Calculated properties

Compound; Symmetry; System; Method; Remark; Result
RuIrO4; Pmn2_1, #31; +2.4% biaxial strain in the (001) plane; PBEsol+DMFT; -; linear specific heat coefficient γ 11.952 mJ/(mol K²)
ScGaO3; P6_3cm, #185; -; r2SCAN, harmonic, at constant volume; -; harmonic vibrational heat capacity at 298 K calculated with r2SCAN 93.0 J/(mol K)
CsOH·3H2O; P2_1/c, #14; -; r2SCAN+rVV10; -; "entropy of lattice vibrations at 50 K 37 J/(mol K); entropy of lattice vibrations at 100 K 82 J/(mol K); entropy of lattice vibrations at 200 K 148 J/(mol K); entropy of lattice vibrations at 298 K 198 J/(mol K); entropy of lattice vibrations at 600 K 314 J/(mol K); entropy of lattice vibrations at 1000 K 424 J/(mol K)"
MnRh3As4; Pm, #6; -; r2SCAN; -; "energy above the ground-state hull 66 meV per atom; cohesive energy of the solid 4.36 eV atom⁻¹; DOS at the Fermi level 0.35 per eV per atom; bare linear specific-heat coefficient γb 6.64 mJ/(mol K²); crystal density 8.78 g/cm3"
NdNi4Si; Cmmm, #65; -; r2SCAN; -; "energy above the ground-state hull 0.0 meV per atom; DOS at the Fermi level 0.64 per eV per atom; bare linear specific-heat coefficient γb 9.00 mJ/(mol K²); crystal density 8.16 g/cm3"
In7S10; R32, #155; -; r2SCAN+rVV10; -; "entropy of lattice vibrations at 50 K 97 J/(mol K); entropy of lattice vibrations at 100 K 224 J/(mol K); entropy of lattice vibrations at 200 K 434 J/(mol K); entropy of lattice vibrations at 298 K 581 J/(mol K); entropy of lattice vibrations at 600 K 864 J/(mol K); entropy of lattice vibrations at 1000 K 1076 J/(mol K)"
Rb3Ag2MnBr8; P-3m1, #164; -; r2SCAN+U+rVV10; -; "energy above the ground-state hull 89 meV per atom; DOS at the Fermi level 0.13 per eV per atom; bare linear specific-heat coefficient γb 4.2 mJ/(mol K²); crystal density 4.17 g/cm3"
PuPtGe; Imm2, #44; -; r2SCAN; -; "energy above the ground-state hull 9 meV per atom; cohesive energy of the solid 5.27 eV atom⁻¹; DOS at the Fermi level 0.41 per eV per atom; bare linear specific-heat coefficient γb 2.94 mJ/(mol K²); crystal density 14.09 g/cm3; heat of formation with spin-orbit effects included -0.984 eV atom⁻¹"
L12 Ni3Ge; -; -; PBEsol+DMFT; -; linear specific heat coefficient γ 7.784 mJ/(mol K²)
VCu3Au4; Pmma, #51; -; r2SCAN; -; "energy above the ground-state hull 39 meV per atom; cohesive energy of the solid 3.81 eV atom⁻¹; DOS at the Fermi level 0.33 per eV per atom; bare linear specific-heat coefficient γb 6.24 mJ/(mol K²); crystal density 14.24 g/cm3; heat of formation with spin-orbit effects included -0.073 eV atom⁻¹"
a-Ni85N15; -; -; r2SCAN; "a learned potential made the glass; some cells are partly ordered"; "vibrational entropy at room temperature 3.37 k_B per atom; energy of zero-point motion 44.7 meV per atom"
Sr3Pt4Ga4; I-43m, #217; -; r2SCAN; -; "energy above the ground-state hull 22 meV per atom; cohesive energy of the solid 4.49 eV atom⁻¹; DOS at the Fermi level 0.31 per eV per atom; bare linear specific-heat coefficient γb 8.1 mJ/(mol K²); crystal density 9.12 g/cm3; heat of formation with spin-orbit effects included -0.884 eV atom⁻¹"